According to r2SCAN with spin–orbit coupling, orthorhombic MgHg$_2$Se$_2$S (space group #36) has a valence split off energy of 0.20 eV, a valence spin splitting of 0.00 meV, a valence spin splitting coefficient α of 0.17 eV Å, a conduction spin splitting of 0.00 meV and a conduction spin splitting coefficient α of 0.09 eV Å.
According to vdW-DF2, ZrIr2In (space group P4/mmm) has a density of states within about 0.2 eV of the Fermi level of 0.405 states/eV per atom.
According to r2SCAN+U, triclinic Sr$_2$Ni(SeO$_3$)$_3$ (space group #2) has a mean Bader charge (Sr) of 1.70 e, a mean Bader charge (Ni) of 1.38 e, a mean Bader charge (Se) of 2.02 e and a mean Bader charge (O) of -1.20 e.
According to PBE0, orthorhombic CaY$_2$BeO$_5$ (space group #33) has a computed band gap of 6.5 eV.
According to r²SCAN, tetragonal ZrTi$_4$In$_3$ (space group #123) has a volume of 20 Å³ per atom.
According to r²SCAN, cubic NiRh$_7$ (space group #225) has a bulk modulus of 267 GPa.
At the r²SCAN level, tetragonal La$_2$ScIr$_4$As$_3$ (space group #115) shows a resistivity times mean free path along worst axis of 38.6 ×10⁻¹⁶ Ω m².
According to vdW-DF-C09, tetragonal Sr$_2$Pt$_3$LiAs$_4$ (space group #115) (fixed Sr$_2$Pt$_3$LiSb$_4$ cell) has a computed band gap of 0.0 eV.
At the r²SCAN level, δ-MoN (space group #186) shows a magnetic moment of 0.0 μB per atom.
According to r²SCAN, rhombohedral La$_2$RhAg (space group #166) has a width of hyperbolic range of 0.00 eV and a mean interband ε2 from 800 to 2500 nm of 33.
At the r2SCAN+rVV10 level, rhombohedral Sn$_4$Bi$_2$Sb (space group #166) shows a states at the Fermi level of 0.37 per eV per atom.
At the r²SCAN level, tetragonal Pt$_9$AgCu$_2$ (space group #123) shows a lattice constant a of 3.904 Å and a lattice constant c of 11.67 Å.